{"compound": "Rb2NiHCl6", "space_group": "C2/m", "method": "r²SCAN+U+rVV10 shifted to the HSE06 gap", "computed absorption threshold measured from the band-gap energy [eV]": 0.05, "absorption threshold for vertical transitions at α = 10 μm⁻¹ [eV]": 2.31, "direct optical absorption coefficient α at λ = 589 nm [per μm]": 1.4, "maximum theoretical PV efficiency for a 0.5-micrometer-thick absorber (direct absorption only) [%]": 20.4}
{"compound": "KLiOsBr6", "space_group": "P-31c", "method": "r²SCAN+rVV10 shifted to the HSE06 gap", "computed absorption threshold measured from the band-gap energy [eV]": 0.02, "absorption threshold for vertical transitions at α = 10 μm⁻¹ [eV]": 1.52, "direct optical absorption coefficient α at λ = 589 nm [per μm]": 0.00, "maximum theoretical PV efficiency for a 0.5-micrometer-thick absorber (direct absorption only) [%]": 17.4}